- LaPdPtGa [P-6m2, no. 187]: r2SCAN density of states at the Fermi energy 0.45 per eV per atom
- TiPd8Zn2 [Immm]: r2SCAN density of states at the Fermi energy 0.36 per eV per atom
- RhPtBi6 [C2/m, no. 12]: r²SCAN+rVV10 density of states at the Fermi energy 0.55 per eV per atom
- LaSc2Ni9 [R-3m, no. 166]: r2SCAN density of states at the Fermi energy 0.83 per eV per atom
- TiTaPdCu [P4mm, no. 99]: r2SCAN density of states at the Fermi energy 0.54 per eV per atom
- MgCoIrSn [F-43m, no. 216]: r2SCAN density of states at the Fermi energy 0.25 per eV per atom
- FrGaGe [P-6m2, no. 187]: r2SCAN density of states at the Fermi energy 0.016 per eV per atom
- La2IrIn [P4/mmm, no. 123]: r2SCAN density of states at the Fermi energy 0.65 per eV per atom
- Zr5ZnSi3 [P63/mcm, no. 193]: r2SCAN density of states at the Fermi energy 0.75 per eV per atom
- LiSn2Br6 [Pnnm]: r²SCAN+rVV10 density of states at the Fermi energy 0.32 per eV per atom
- La6Ag2O [P21/c, no. 14]: r2SCAN density of states at the Fermi energy 0.85 per eV per atom
- multilayer Ti3C2 MXene: r2SCAN density of states at the Fermi energy 0.27 per eV per atom
- BaCuPuTe4 [P21/m, no. 11]: r²SCAN+rVV10 density of states at the Fermi energy 0.40 per eV per atom
- La5Rh2Bi [I4/mcm]: r2SCAN density of states at the Fermi energy 0.74 per eV per atom
- SrPb2Sb2 [R-3m]: r²SCAN+rVV10 density of states at the Fermi energy 0.008 per eV per atom
- Nb4SiBi2 [I4/mcm, no. 140]: r2SCAN density of states at the Fermi energy 0.60 per eV per atom
- TiMoCr4 [F-43m]: r2SCAN density of states at the Fermi energy 0.96 per eV per atom
- MnCo4Ga3 [R-3m]: r2SCAN density of states at the Fermi energy 0.44 per eV per atom
- ScZn2Ge [P4/mmm, no. 123]: r2SCAN density of states at the Fermi energy 0.26 per eV per atom
- Sr2Pd4InSi3 [P-4m2, no. 115]: r2SCAN density of states at the Fermi energy 0.51 per eV per atom
- TaPt [P4/mmm, no. 123]: r2SCAN density of states at the Fermi energy 0.50 per eV per atom
- Rb3Ce3CrSe8 [R-3m, no. 166]: r²SCAN+rVV10 density of states at the Fermi energy 0.93 per eV per atom
- CaIn6Sn2 [P-3m1]: r2SCAN density of states at the Fermi energy 0.42 per eV per atom
- La2PtTe [R3m]: r²SCAN+rVV10 density of states at the Fermi energy 0.29 per eV per atom